[SevenNet-0 (machine-learned potential)] W2Ru7Co (P3m1): cell volume = 143.6 Å³, number of atoms in the cell = 10
[rev-vdW-DF2] AgAl (P2/m): conventional cell volume (Z = 3) = 99.72 Å³
[r2SCAN+rVV10] BaSn2Te3 (C2/c): cell volume V (24 atoms) = 875.8 Å³
[DFT-r2SCAN] La3NdNi4 (P3m1): cell volume V (8 atoms) = 205.9 Å³, volume per atom = 25.74 Å³
[r2SCAN+rVV10] AgCdAlTe3 (Cm): volume of the unit cell = 380.5 Å³, number of atoms in the cell = 12
[DFT-r2SCAN] enargite-type Cu3SbS4: cell volume = 309.6 Å³, number of formula units Z = 2
[DFT-PBEsol] InMoSe2 (P63/mmc): unit cell volume = 175.8 Å³, number of atoms in the cell = 8
[DFT-r2SCAN] TiIrAl5 (P4/mmm): cell volume (Z = 1) = 112.9 Å³